{"compound": "Hg5S3Te2", "space_group": "No. 119", "method": "Stillinger-Weber (force field)", "volume per atom [Å³/atom]": 28.2}
{"compound": "CuCe2CsS4", "space_group": "No. 63", "method": "r²SCAN+rVV10", "energy above the convex hull [meV/atom]": 0.0, "cohesive energy [eV per atom]": 5.14, "mass per unit volume [g cm⁻³]": 4.79}
{"compound": "CaHfWO6", "space_group": "P-31c", "method": "r²SCAN shifted to the HSE06 gap", "n_o(589 nm)": 2.13, "refractive index n in the crystallographic c direction at λ = 589 nm": 1.99}
{"compound": "Sn3Ag4Te8", "space_group": "No. 166", "method": "r²SCAN+rVV10", "main component V_zz of the EFG tensor at Sn [×10²¹ V/m²]": 2.77, "η of the EFG at Sn": 0.46}